With r2SCAN meta-GGA, we obtain for Sr$_{2}$AuP (No. 166) a volume of the conventional unit cell (hexagonal axes) of 378.5 Å³ and a number of formula units Z of 3.

Calculations on LaSn$_{2}$Pb (No. 123) with DFT-LDA yield a volume of the conventional unit cell of 107.3 Å³ and a number of atoms in the cell of 4.

With r2SCAN meta-GGA, we obtain for Li7Sn (Fm-3m) a volume of the conventional unit cell (32 atoms) of 606.7 Å³.

With r2SCAN meta-GGA, we obtain for Zr$_{2}$WGe$_{6}$ (No. 21) a volume of the conventional unit cell of 304.9 Å³ and a number of formula units Z of 2.